## Ca$_{5}$Pt$_{2}$Sn$_{5}$ (No. 12)
DFT (r2SCAN) results
Ca 3d partial density of states at the Fermi level per eV per Ca atom: 0.35
Pt 5d partial density of states at the Fermi level per eV per Pt atom: 0.32
Sn 5s partial density of states at the Fermi level per eV per Sn atom: 0.037
Sn 5p partial density of states at the Fermi level per eV per Sn atom: 0.64